GGA-PBEsol predicts that ZnO [F-43m] has a cell volume V of 94.73 Å³ and a number of atoms in the cell of 8.
GGA-PBEsol gives In2HfZn3 [P4/mmm] a cell volume V of 112.3 Å³ and a number of formula units Z of 1.
SevenNet-0 (machine-learned potential) gives GaH2F [P4/mmm] a cell volume V (Z = 1) of 45.78 Å³.
PET-OMAD-S (machine-learned potential) gives CsCuCdSeS [C2/m] a cell volume V (Z = 4) of 546.3 Å³.
HSE gives LuMn2C2 [Fddd] a cell volume V of 436.8 Å³ and a number of formula units Z of 8.
GGA-PBE gives HfZr₃O₈ [P4̄m2] a cell volume V of 137.0 Å³ and a number of formula units Z of 1.
r²SCAN predicts that BaHfN₂ [Pna2₁] has a cell volume V of 316.5 Å³ and a number of atoms in the cell of 16.
GGA-PBEsol predicts that Be₂Zn₃SSe₄ [R3m] has a cell volume V (hexagonal axes) of 585.7 Å³, a number of atoms in the cell of 30 and a volume per atom of 19.52 Å³.